Computed values

crystal  functional  zero-point renormalization of the band gap (r2SCAN phonons) [meV]  band gap renormalization at room temperature relative to the static lattice (r2SCAN phonons) [meV]  temperature coefficient of the band gap near 300 K [meV/K]
double perovskite Sr2YBiO6  r2SCAN's harmonic phonons, and in part a learned potential's expansion of a structure that it relaxed and DFT didn't  -558  -734  -1.064